First-principles data

According to r2SCAN, a Mg–Sr defect pair (Mg_Hf–Sr_Hf) in ordered Hf0.5Zr0.5O2 (space group Pc, No. 7) (an ordered alloy) (remark: the host may rearrange around Mg_Hf–Sr_Hf(+2); the host may rearrange around Mg_Hf(+1); a lower state of Mg_Hf(+1) may be missing; the host may rearrange around Sr_Hf(+1)) has a binding energy (positive if they attract) (Mg_Hf(+1) + Sr_Hf(+1) → Mg_Hf–Sr_Hf(+2)) of 1.16 eV.

At the HSE06 level, a B–C defect pair (B_Al–C_N) in wurtzite aluminum nitride (remark: B_Al–C_N(+5) has rearranged away from the named sites; B_Al–C_N(+5) may not be converged; C_N(+5) may not be converged) shows a binding energy (positive if they attract) (Fermi level at the valence band's top) of 2.85 eV.

According to HSE06, a F–H defect pair (F_N–H_i) in wurtzite gallium nitride has a binding energy (positive if they attract) (Fermi level at the valence band's top) of -0.80 eV, a binding energy (positive if they attract) (Fermi level at mid-gap) of 0.04 eV, a binding energy (positive if they attract) (Fermi level at the conduction band's bottom) of 1.47 eV and a binding energy (positive if they attract) (between neutral defects) of 2.20 eV.